Calculated properties

r2SCAN run on TlTaS3 (Pnma) finished: energy above hull = 0.0 meV/atom, cohesive energy = 4.74 eV/atom, density = 6.73 g/cm³, formation energy with spin-orbit coupling = -0.925 eV/atom
r2SCAN+U run on Fe₅O₂₄P₆W (P1, No. 1) finished: energy above hull = 25 meV/atom, density = 3.87 g/cm³
r2SCAN run on MgO₉Sb₂Sr₃ (P3̄m1, No. 164) finished: energy above hull = 0.0 meV/atom, cohesive energy = 5.05 eV/atom, density = 5.87 g/cm³, formation energy with spin-orbit coupling = -2.532 eV/atom
r2SCAN+rVV10 run on K₄Np₃PuS₈ (R3̄m, No. 166) finished: energy above hull = 0.0 meV/atom, cohesive energy = 4.88 eV/atom, density = 5.27 g/cm³, formation energy with spin-orbit coupling = -1.916 eV/atom